DFT results

Calculations on half-Heusler MnNiAs with r2SCAN meta-GGA yield a minimum manganese–nickel bond distance d_min of 2.43 angstrom and a minimum nickel–arsenic bond distance d_min of 2.43 angstrom.

With r2SCAN+U+rVV10, we obtain for columbite-type NiV2O6 (remark: the magnetic order is undecided) a largest atomic magnetic moment of 1.66 Bohr magnetons, a Js of 0.27 T and an energy of the lowest non-ferromagnetic order relative to the ferromagnetic state of 0.0 meV per magnetic atom.

Calculations on Y2CoGa (P4/mmm) with r2SCAN meta-GGA yield a largest magnetic moment from the spin density integrated over an atomic sphere of 1.59 Bohr magnetons.

Calculations on alpha-Li2MnSnS4 with r2SCAN meta-GGA yield a hole mass along the b-axis of 1.1 mₑ and a hole effective mass along the c axis of 3.1 mₑ.

With r2SCAN+U, we obtain for MnH2P2O7 (C2/c) (at 600 K) a frequency at 50% cumulative lattice thermal conductivity for 100 nm grains of 65 cm-1 and a frequency at 90% cumulative lattice thermal conductivity for 100 nm grains of 275 cm-1.

Calculations on La3AgIn3Ge2 (P-62m) with r2SCAN meta-GGA yield a Vzz(In) of -7.79 ×10²¹ V/m², an EFG asymmetry parameter η at the In site of 0.44, a magnitude of the In quadrupole coupling constant of 145 MHz, a max. NQR freq. (In) of 23.9 MHz, a Vzz(Ge) of -13.4 ×10²¹ V/m² and an EFG asymmetry parameter η at the Ge site of 0.00.

Calculations on Rb2Ti(IO3)6 (R-3) with r2SCAN meta-GGA yield an rms thermal displacement of Rb atoms parallel to c at 298 K of 0.136 angstrom, a r.m.s. amplitude of thermal vibration of Rb transverse to the c-axis at T = 298 K of 0.133 angstrom, an rms thermal displacement of Ti atoms parallel to c at 298 K of 0.107 angstrom, a r.m.s. amplitude of thermal vibration of Ti transverse to the c-axis at T = 298 K of 0.098 angstrom, an rms thermal displacement of I atoms parallel to c at 298 K of 0.102 angstrom and a r.m.s. amplitude of thermal vibration of I transverse to the c-axis at T = 298 K of 0.099 angstrom.

Calculations on Cs2ZrI4Cl2 (C2/m) with r2SCAN+rVV10 yield a VB1–VB2 splitting of 0.04 eV.

Calculations on C16H12FNO3 (P-1) with r2SCAN+rVV10 yield an occupation n_2p per N atom of 3.6, a N 2p-band center vs. VBM (occupied states) of -6.13 eV, an occupation n_2p per F atom of 5.3 and a F 2p-band center vs. VBM (occupied states) of -6.29 eV.

Calculations on Ti2RuPdSb2 (I-42d) with r2SCAN meta-GGA yield a mean Bader atomic volume of titanium of 11.3 Å3, a mean Bader atomic volume of ruthenium of 21.7 Å3, a mean Bader atomic volume of palladium of 21.6 Å3 and a mean Bader atomic volume of antimony of 24.9 Å3.

Calculations on FeNi12Cu3 (P4/mmm) with r2SCAN meta-GGA yield a minimum iron–nickel bond distance d_min of 2.47 angstrom, a minimum nickel–copper bond distance d_min of 2.47 angstrom and a shortest Ni–Ni distance of 2.47 angstrom.

Calculations on BeO(10−10) (wurtzite type) with a Ru(0001) overlayer with r2SCAN+rVV10 (remark: this method failed a lab check: a work of adhesion's change between two substrates) yield an interfacial cleavage energy of 0.820 J/m^2, a work of adhesion (lesser of the work of separation and twice the metal surface energy) of 0.817 J/m^2 and a contact angle (CA) of 138 deg.

Calculations on AcCdSbO (P4/nmm) with r2SCAN meta-GGA yield a minimum actinium–oxygen bond distance d_min of 2.52 angstrom and a minimum cadmium–antimony bond distance d_min of 2.91 angstrom.

With r2SCAN meta-GGA, we obtain for CaPa2HfO8 (P-42m) an E_form of -3.8 eV atom⁻¹.

In the lab, Cu2S (γ) shows a smallest direct gap of 1.7 eV (film, 300 K, transmission and reflection). Calculations on tetragonal Cu2S with HSE06 hybrid DFT yield a calculated Eg (direct) of 1.89 eV.

Calculations on Na2HfGeO5 (Cmc2_1) with DD-RSH-CAM with spin-orbit coupling yield a calculated band gap of 7.0 eV.

Calculations on a random alloy of Co1.5Rh0.5Si (Pnma) with r2SCAN meta-GGA yield an enthalpy of mixing of 27.2 meV atom⁻¹, an interaction parameter of mixing Ω_mix of 0.217 eV per shared site, a net spin moment ms of 0.47 Bohr magnetons per atom, a mass density of 8.25 g/cm³ and an excess volume relative to Vegard's law of 1.7 %.

Calculations on Sn3(PO4)2 (P21/c) with r2SCAN meta-GGA yield an elastic stiffness C11 of 31.1 GPa, an elastic stiffness C12 of 9.7 GPa, an elastic stiffness C13 of 7.4 GPa, an elastic stiffness C22 of 47.3 GPa, an elastic stiffness C23 of 6.0 GPa and an elastic stiffness C33 of 23.6 GPa.

Calculations on Sr2RuCuN (P4/mmm) with HSE06 hybrid DFT yield a calculated band gap of 0.0 eV.

Calculations on PbMn2Br6 (C2/m) with r2SCAN+U+rVV10 yield a total magnetic moment per atom of 0.0 Bohr magnetons per atom.

With r2SCAN+rVV10 shifted to the HSE06 gap, we obtain for AcPuN2I (P2_1/m) a refractive index at 589 nm at 13° to the c axis of 2.47, a refractive index for 589 nm light polarised at an angle of 26° to the a-axis of 2.54 and a n(589 nm) at 23° from the b axis of 2.95.

With r2SCAN meta-GGA, we obtain for Cu2MnSiS4 (I-42m) (at 600 K) an intragrain lattice thermal conductivity along a for a grain size of 100 nm of 1.6 W/mK, a b-axis κph within one 100 nm crystallite of 1.6 W/mK and a lattice contribution to the thermal conductivity along c within one grain of size 100 nm of 1.4 W/mK.

With r2SCAN meta-GGA, we obtain for the (102) surface of stannite Cu2ZnSiTe4 (I-42m) a surface formation energy of 0.4 J/m^2.

Calculations on SrNiTeO6 (P312) (at 600 K) with r2SCAN+U yield a median heat-carrier speed in the least thermally conductive direction of 2.0 km s⁻¹ and a median relaxation time of heat-carrying phonons along the lowest-κ direction of 6.4 ps.

With r2SCAN meta-GGA, we obtain for BaCaMg2Ge2 (P-3m1) a volume of 26 A^3/atom.

With r2SCAN meta-GGA, we obtain for ScTiCoRu (F-43m) a G-modulus of 76.3 GPa, a tensile modulus of 197 GPa, a Poisson coefficient of 0.29, a mass density of 7.10 g/cm³, an incompressibility K of 158 GPa and a universal anisotropy index A^U of 0.09.

Calculations on CoRh2Au (I-4m2) with rMS-RPBEl yield a density of states N(E) averaged over approximately EF ± 0.2 eV of 1.456 states/eV per atom, an average Fermi velocity of 2.251 10⁵ m/s, a near-EF spin polarization of -45.17 % and a largest local magnetic moment (spin contribution) of 2.151 Bohr magnetons.

Calculations on ZrSn2O4 (P4/nmm) with r2SCAN+rVV10 yield a total magnetic moment per atom of 0.0 Bohr magnetons per atom.

With r2SCAN meta-GGA, we obtain for Ge4Sn2SeTe5 (P3m1) a volume of 29 A^3/atom.

With r2SCAN meta-GGA, we obtain for Hf2IrAl3 (R-3m) an E_form of -0.8 eV atom⁻¹.

With r2SCAN meta-GGA, we obtain for CdIrF6 (R-3) an avg. spin mag. moment per Ir (own + induced) of 1 Bohr magnetons.

Calculations on Sn in place of Si at the interface of TiSi(101) on Si(001) (1.69×10¹⁴ per cm²) with r2SCAN meta-GGA (remark: an idealized interface; this method failed its lab check) yield a Schottky barrier height for electrons of 0.40 eV and a barrier height for hole injection from the contact of 0.38 eV.